Simulation summary

Na5ErMo4O16 (I41/a) was studied in HSE06 hybrid DFT (remark: 4f levels left out), where its theoretical direct gap Eg^dir equals 5.32 eV. Within r2SCAN meta-GGA, a (100) slab of alumina (Pbcn) (O termination above Al, from the bulk band edges) is found to have a surface electron affinity (EA) of 0.50 eV. As measured, Al2O3 (phase not stated) has a surface electron affinity of 1 eV. Sb2SSe2 (R3m) was studied in rVV10, where its elastic stiffness coefficient c33 equals 46.49 GPa, its elastic stiffness coefficient c44 equals 24.45 GPa and its Poisson's ratio (Hill) equals 0.258. The (100) surface of Mg3ZnO4 (P4/nmm) (6.0 Å film) was studied in DFT (PBEsol), where its surface electron affinity (EA) equals 3.33 eV. Sr2BiSbO6 (R-3) (under 2 GPa) was studied in r2SCAN meta-GGA, where its minimum optical phonon frequency ω_min at the Γ point (imaginary modes negative) equals 67.54 cm^-1, its one-third of the trace of the high-frequency dielectric tensor equals 4.581, its directionally averaged long-wavelength refractive index equals 2.140 and its birefringence Δn (ne − no) equals -0.083. C24H28LiN8S4Sm (I-4) was studied in r2SCAN+rVV10, where its Bader partial charge averaged over Li sites equals 0.92 e, its Bader partial charge averaged over Sm sites equals 2.06 e, its Bader partial charge averaged over C sites equals 0.30 e, its Bader partial charge averaged over N sites equals -1.33 e, its Bader partial charge averaged over H sites equals 0.05 e and its Bader partial charge averaged over S sites equals -0.26 e. Within r2SCAN+rVV10 and r2SCAN, AgInGa4Te8 (C2) is found to have an elastic constant C11 of 58.9 GPa, an elastic constant C12 of 28.2 GPa, an elastic constant C13 of 12.3 GPa, an elastic constant C22 of 50.0 GPa, an elastic constant C23 of 27.8 GPa and an elastic constant C33 of 58.6 GPa. Within r2SCANh, hexagonal dinickel phosphide is found to have a cell parameter a of 5.793 Å and a unit-cell parameter c of 3.321 Å. Experimentally, it has a = 5.865, c = 3.387 Å (hexagonal).